Calculated properties

| formula | symmetry | functional | remark | result |
|---|---|---|---|---|
| Ba2FeNbO6 | Pmm2 | DFT-PBE | not the ground state | volume of the conventional unit cell 136.6 Å³; number of atoms in the cell 10 |
| Al<sub>2</sub>Ir<sub>2</sub>Mn<sub>2</sub>TaHf | P-4m2 | DFT (r2SCAN) | - | conventional cell volume 122.3 Å³; number of atoms in the cell 8 |
| GeH3Br | P21/c | r2SCAN+D4 | - | unit cell volume 350.6 Å³; number of atoms in the cell 20; volume per atom 17.53 Å³ |
| NbTiGeC | P-6m2 | PET-OMat-S (machine-learned potential) | - | unit-cell volume 111.7 Å³; number of formula units Z 2 |
| GaNi<sub>3</sub>Ba<sub>2</sub> | Pmm2 | HISS | - | volume of the unit cell 140.1 Å³; number of atoms in the cell 6 |
| Cu2Sb-type MnGeAl | P4/nmm | DFT-PBEsol | - | volume of the unit cell (Z = 2) 85.60 Å³ |
| InLa<sub>4</sub>Ge | C2/c | DFT (r2SCAN) | - | unit cell volume 785.5 Å³; number of atoms in the cell 24; volume per atom 32.73 Å³ |
| IrSm<sub>5</sub>LaSe<sub>2</sub> | Amm2 | MACE-MPA-0 (machine-learned potential) | - | volume of the conventional unit cell 479.2 Å³; number of atoms in the cell 18 |